{"compound": "Ni2ScGe2", "space_group": "I4/mmm", "method": "HSE06", "energy of formation [eV/atom]": -0.6}
{"compound": "LaY3(BO3)4", "space_group": "R32", "method": "HSE06", "electronic permittivity": 3.04, "refractive index": 1.74, "birefringence": 0.077, "reflectance below the gap": 0.074, "electronic polarisability [Å³ per formula unit]": 24.5}